Calculations on Co3(C2O4)(SeO3)2 [C2/m] with r2SCAN+U yield a Co-projected ⟨ωph⟩ of 200 cm-1, a C-projected ⟨ωph⟩ of 957 cm-1, a Se-projected ⟨ωph⟩ of 257 cm-1 and an O-projected ⟨ωph⟩ of 474 cm-1. With r2SCAN+rVV10, we obtain for α-SnSe [Pnma, orthorhombic] a max. EO coefficient rij of 0.00 pm/V, a maximum n³r of 0.00 pm/V and a highest n³r normalized by the relative permittivity in the field direction of 0.00 pm/V. Calculations on Ba2NiNbO6 [Fm-3m, cubic] with r2SCAN+U yield a mass of O2 liberated in step 1 per unit mass of starting material of 1.5 %. Calculations on Zr4CN3 [R-3m] (+1.5% shear strain between [0001] and [1-100]) with PET-MAD-S 1.6 (machine-learned potential) yield a lowest optical phonon frequency at Γ (imaginary shown as negative) of 112.7 cm-1.